Computed values

Formula, Space group, Functional, Remark, Result
AgGaSeTe, C2, GGA-PBEsol, -, cell volume (16 atoms) 431.6 Å³
Sc4Nb4Sn3Ge, I4mm, r²SCAN+SOC, -, cell volume (24 atoms) 503.1 Å³
O3Sn2Zn, Cm, GGA-PBE, -, cell volume (24 atoms) 410.9 Å³
Al3BC3, P6_3cm, r²SCAN, -, cell volume 478.0 Å³; number of atoms in the cell 42
AuBa6Rh, P-31c, r²SCAN, -, cell volume (16 atoms) 809.6 Å³
Y2SbSe, P4/mmm, LDA, -, cell volume 101.6 Å³; number of atoms in the cell 4; volume per atom 25.39 Å³
Ag2AuNb, I4/mmm, GGA-PBEsol, -, cell volume (8 atoms) 134.2 Å³; volume per atom 16.77 Å³
Au4Ca2K, I4/mmm, GGA-PBEsol, -, cell volume (Z = 2) 332.9 Å³
BrCrS, Pmmn, r²SCAN+rVV10, -, cell volume 133.2 Å³; number of atoms in the cell 6
BCsOS, Cmc2_1, r²SCAN+rVV10, -, cell volume (16 atoms) 395.2 Å³
BaSrCd4, F-43m, r²SCAN, -, cell volume (24 atoms) 699.4 Å³; volume per atom 29.14 Å³
BeSeTe3Zn3, Amm2, r²SCAN+D4, -, cell volume (16 atoms) 403.8 Å³
CCaPRu2, Cmcm, PET-OMat-S (machine-learned potential), -, cell volume 297.8 Å³; number of atoms in the cell 20; volume per atom 14.89 Å³
Ba3Br4I4Sr, I4mm, PET-OMat-S (machine-learned potential), -, cell volume 938.4 Å³; number of formula units Z 2
Be5Zn, F-43m, GGA-PBEsol, -, cell volume (Z = 4) 213.2 Å³
HfIrNbTa, F-43m, r²SCAN, -, cell volume (16 atoms) 276.0 Å³; volume per atom 17.25 Å³
Al2In4P3Sb3, Cm, GGA-PBEsol, -, cell volume (24 atoms) 667.8 Å³; volume per atom 27.83 Å³
Al2Ga2N5Y, Cm, GGA-PBE, -, cell volume (20 atoms) 210.2 Å³; volume per atom 10.51 Å³
ordered MgS0.2Te0.8, R3m, GGA-PBEsol, doubtful: two programs disagree under PBEsol, cell volume (hexagonal axes) 929.9 Å³; number of atoms in the cell 30
C2GaNiTi4, P-6m2, HSE, -, cell volume 102.0 Å³; number of atoms in the cell 8
BiGa2InO6, R3, MACE-MPA-0+D3(BJ) (machine-learned potential), -, cell volume (hexagonal axes) 352.2 Å³; number of atoms in the cell 30; volume per atom 11.74 Å³
Al5InP6, P31m, r²SCAN, -, cell volume (Z = 1) 255.8 Å³; volume per atom 21.32 Å³
Ca8NiO72Sr16Ti23, P4/mmm, r²SCAN, -, cell volume (120 atoms) 1403 Å³
AuLuPtSc, F-43m, r²SCAN, -, cell volume 313.3 Å³; number of formula units Z 4
marcasite FeTe2, Pnnm, rev-vdW-DF2, -, cell volume (Z = 2) 126.5 Å³
Mg3O8V2, Cmce, PBE+U, -, cell volume (52 atoms) 597.0 Å³; volume per atom 11.48 Å³
SnGe, P21, AM05, -, cell volume (12 atoms) 301.9 Å³; volume per atom 25.16 Å³
ordered SrGa1.5Al0.5, P-6m2, r²SCAN, -, cell volume 157.5 Å³; number of atoms in the cell 6; volume per atom 26.25 Å³
Hg2SiTe4, I-42m, LDA, -, cell volume (14 atoms) 453.3 Å³
Pt2CuAgBi4, P2/m, SOGGA, -, cell volume 180.2 Å³; number of formula units Z 1
Se2Ti, P6_3/mmc, LDA, -, cell volume (Z = 2) 122.3 Å³
B11 CuTi, -, EAM (force field), -, cell volume (Z = 2) 59.39 Å³